DFT (r2SCAN) predicts that MgV6O15 (space group Cm) has a ΔE_f of -2.56 eV atom⁻¹.
hybrid DFT (HSE06) predicts that In3NAsSb (space group P3m1) (remark: doubtful: it includes the strain energy of another functional's geometry) has a ΔE_f of 0.14 eV atom⁻¹.
rev-vdW-DF2 predicts that MgAs2Br2 (space group R-3m) has a ΔE_f of -0.89 eV atom⁻¹.
mBEEF gives Lu3PbC (space group Pm-3m) (remark: doubtful: it includes the strain energy of another functional's geometry) a ΔE_f of -0.64 eV atom⁻¹.
DFT (r2SCAN) predicts that TaRhIr (space group P63/mmc) has a ΔE_f of -0.60 eV atom⁻¹.
DFT (LDA) gives Zn3InGaO6 (space group R3m) a ΔE_f of -1.92 eV atom⁻¹.
DFT (r2SCAN) gives SrPtIn (space group P21/m) a ΔE_f of -0.87 eV atom⁻¹.
DFT-PBEsol gives SrHfP2O8 (space group P-3m1) a ΔE_f of -2.89 eV atom⁻¹.
DFT (r2SCAN) predicts that K5AlW6O22 (space group C2) has a ΔE_f of -2.44 eV atom⁻¹.
r²SCAN+U gives La2CuIrO6 (space group P21/m) a ΔE_f of -2.38 eV atom⁻¹.
DFT (r2SCAN) predicts that Na3AgPu2S6 (space group C2/m) has a ΔE_f of -1.51 eV atom⁻¹.
DFT (r2SCAN) predicts that Sr2Ag3AlGe4 (space group P-4m2) has a ΔE_f of -0.34 eV atom⁻¹.